When CuFe2InSe4 (space group I-42m, No. 121) is calculated with r2SCAN, the mean spins with what they induce (Fe) is 3.74 μB.